First-principles data

compound  space group  case  theory  result
corundum-type Ta2Mg4O9  -  -  r2SCAN  hole polaron coupling constant α 4.9; Fröhlich coupling constant αe 2.9
Hf6PdIn2  P-62m  -  r2SCAN  computed band-gap energy 0.00 eV
C26H20B2Cl2N4O4  P-1  -  r2SCAN+rVV10  density of states effective mass for electrons 9.5 m0; electron effective density of states (Nc) at 300 K 7.3e+20 per cm³; energy of the next conduction band above the lowest one 1.89 eV; effective mass (holes) 4.0 m0; density of states effective mass of holes 5.1 m0; valence-band effective DOS at 300 K 2.9e+20 per cm³
Ga3CuAs2Se2  P-4m2  -  TM  computed lowest direct band-gap energy E_dir 0.227 eV
Zn2PbCs2S4  C2/m  antimony at the sulfur position (3-fold site), 1 in 12  DSH  computed maximum bandgap in the neighbourhood of the Fermi energy 1.681 eV; computed ε(lowest unoccupied) − ε(highest occupied) 0.979 eV; total magnetization of the cell 1 Bohr magnetons; highest spin magnetic moment among all atomic sites 0.174 Bohr magnetons
Cu2VZrGe4  P4mm  -  r2SCAN  elastic constant C11 232 GPa; elastic constant C12 89.3 GPa; elastic constant C13 89.4 GPa; elastic constant C33 199 GPa; elastic constant C44 92.4 GPa; elastic constant C66 107 GPa
GaSc2Ge  Amm2  -  r2SCAN  unscreened Drude plasma energy 3.63 eV; lowest bare plasma energy over all polarisations 2.23 eV; lowest plasmon energy 15.17 eV; solar absorptance αs (opaque) 52 %; light transmittance τv of a 10 nm layer 29 %; width of the energy range where the principal components of Re ε differ in sign 0.00 eV
Sn8NiCd7Cu16S32  Fmm2  -  r2SCANh  E_form -0.56 eV/atom
CaGdCuTe3  Cmcm  -  r2SCAN+rVV10  distance to the convex hull 15 meV atom⁻¹; E_coh 4.35 eV/atom; crystallographic density Dx 6.27 g/cm^3; DFT+SOC formation energy -1.322 eV/atom
MnNi2S4  Imma  -  r2SCAN  partial DOS of Ni 3d states at EF per eV and Ni atom 0.58; partial DOS of Mn 3d states at EF per eV and Mn atom 0.18; partial DOS of S 3p states at EF per eV and S atom 0.29
Ga8Ni3Y3  Cm  -  r2SCAN  D(EF) 0.44 per eV per atom
AlPt8La3  R3m  -  r2SCAN  density of states at the Fermi energy including spin-orbit interaction 0.54 per eV per atom; SOC-corrected cohesive energy 5.69 eV/atom
C4H9NaO7  P-1  -  r2SCAN+rVV10  avg. on-site spring constant k of Na 63 N/m; avg. on-site spring constant k of H 247 N/m; avg. on-site spring constant k of C 827 N/m; avg. on-site spring constant k of O 495 N/m
VTlCsCl6  C2  -  r2SCAN+U+rVV10  absolute difference between majority- and minority-spin VBM energies 0.14 eV; spin splitting between the conduction band edges 0.90 eV
scheelite-type barium molybdate  I41/a  +1.6% uniaxial strain along [100]  PBEsol  wavenumber of the lowest-lying optical phonon at the Brillouin zone centre (negative if imaginary) 75.59 1/cm; average high-frequency dielectric constant 3.661; orientationally averaged refractive index in the long-wavelength limit 1.913
WIn2O6  P42/mnm  CB electrons  HSE06 + spin-orbit coupling  thermopower at 900 K for a doping level of 1e+18 cm⁻³ -595 μV K⁻¹; thermopower at 900 K for a doping level of 1e+19 cm⁻³ -398 μV K⁻¹; thermopower at 900 K for a doping level of 1e+20 cm⁻³ -210 μV K⁻¹; thermopower at 900 K for a doping level of 1e+21 cm⁻³ -76 μV K⁻¹